Calculated properties

Within r²SCAN, MgNiSi (I4/mmm) is found to have a permittivity at 633 nm (ε1) of -3.0 and a permittivity at 633 nm (ε2) of 10.
CuFe4Ti5 (P4/mmm) was studied in r²SCAN, where its permittivity at 633 nm (ε1) equals 7.1 and its permittivity at 633 nm (ε2) equals 26.